We ran hybrid DFT (HSE06) on a S vacancy paired with a N atom occupying a S lattice site (V_S–N_S) in tungstenite (tungsten disulfide) [P6_3/mmc] and found that its E_b ((N_S-V_S)[+] from N_S[0] + V_S[0] + h⁺, > 0 is attractive) is 0.77 eV, its E_b ((N_S-V_S)[0] from N_S[0] + V_S[0], > 0 is attractive) is 0.41 eV and its E_b ((N_S-V_S)[-] from N_S[-] + V_S[0], > 0 is attractive) is 0.10 eV. When ZnSbAs [P3m1] (with the lattice vectors of HgSbAs) is calculated with DFT (PBEsol), the ⟨d_NN⟩ is 2.831 Å and the mean distance d_avg of the 6 nearest atoms from the Zn site is 2.987 Å. We ran DFT (r2SCAN) on YSc2B6 [P6/mmm] and found that its CIELAB lightness L* is 68, its CIELAB red-green coordinate a* is -2, its CIELAB b* is -3 and its C*_ab is 4. We ran DFT (PBEsol) on HfCu4Al [F-43m] and found that its ΔE_f is -0.20 eV per atom. When CoPt2O6 [P-31m] (calculated at 600 K) is calculated with r2SCAN+U (remark: metallic, and in good metals electrons carry most of the heat; the lattice part leaves out scattering by electrons, so may be too high), the lattice thermal conductivity along the a axis within a single 100 nm grain is 9.0 W/m·K, the intragrain lattice thermal conductivity along b for a grain size of 100 nm is 9.0 W/m·K and the c-axis κ_ph within one 100 nm crystallite is 3.3 W/m·K. We ran DFT (r2SCAN) on VCoNiRh [Pmmm] and found that its Co–Ni nearest-neighbor distance is 2.55 Å and its V–Rh nearest-neighbor distance is 2.55 Å. When KSn4S8 [C2/m] is calculated with r2SCAN+rVV10, the exfoliation energy (E_exf) is 17.5 meV/Å^2. When Ti2NiPt [P4/mmm] is calculated with DFT (r2SCAN), the stiffness coefficient c11 is 234 GPa, the stiffness coefficient c12 is 158 GPa, the stiffness coefficient c13 is 152 GPa, the stiffness coefficient c33 is 299 GPa, the stiffness coefficient c44 is 101 GPa and the stiffness coefficient c66 is 109 GPa. When K3CuPd2F9 [C2/m] is calculated with hybrid DFT (HSE06), the computed smallest direct band-gap energy E_g,dir is 3.10 eV. When Mg14GaBi [Amm2] is calculated with DFT (r2SCAN), the modulus of rigidity is 17.7 GPa, the Young's modulus is 46.6 GPa, the ν is 0.31, the mass density is 2.84 g cm⁻³, the inverse volume compressibility is 41.3 GPa and the A^U is 0.22. We ran r2SCAN and r2SCAN+rVV10 on MgSnAsP [Cc] (remark: signs depend on the cell's orientation) and found that its linear electrooptic coefficient r23 (electronic only) is -4.10 pm/V, its linear electrooptic coefficient r13 (electronic only) is 4.04 pm/V, its linear electrooptic coefficient r42 (electronic only) is -3.81 pm/V, its linear electrooptic coefficient r51 (electronic only) is 3.74 pm/V, its linear electrooptic coefficient r53 (electronic only) is 0.25 pm/V and its linear electrooptic coefficient r21 (electronic only) is 0.29 pm/V. We ran r2SCAN with HSE06 band edges on interstitial O in (H3O)LiSO4 [Pna21] and found that its zero-phonon transition energy for hole capture by the q = -2 defect is 4.55 eV and its PL FWHM (300 K, hole capture, initial charge -2) is 1.02 eV. We ran r2SCAN+rVV10 with HSE06 band edges on LaAsTe(001) [Pnma] with a Sr2NBr(10-14) [R-3m] overlayer and found that its barrier height for holes going from Sr2NBr to LaAsTe is -0.855 eV and its barrier height for electrons going from LaAsTe to Sr2NBr is 1.57 eV. We ran DFT (r2SCAN) on Ca3MgCu3 [P2_1/m] and found that its plasma frequency is 3.70 eV, its Fermi-surface rms average of v_F is 4.88 ×10⁵ m/s, its λ × ρ_0 is 18.9 ×10⁻¹⁶ Ω m², its minimum plasma energy ħω_p is 3.08 eV, its Drude plasma energy (maximum over directions) is 4.40 eV and its resistivity × MFP along the best axis is 14.0 ×10⁻¹⁶ Ω m². We ran DFT (r2SCAN) on PbMg(CO3)2 [R-3] and found that its principal EFG component V_zz at the Pb site is -5.77 ×10²¹ V/m², its Pb quadrupolar asymmetry parameter η_Q is 0.00, its principal EFG component V_zz at the Mg site is 0.069 ×10²¹ V/m², its Mg quadrupolar asymmetry parameter η_Q is 0.00, its abs(C_Q) for Mg is 0.332 MHz and its highest NQR transition frequency for Mg is 0.100 MHz. When C10H7BrN2 [P2_1/c] is calculated with r2SCAN+rVV10, the convex hull distance ΔE_hull is 294 meV per atom, the cohesive energy per atom is 5.18 eV per atom and the mass density is 1.84 g cm⁻³.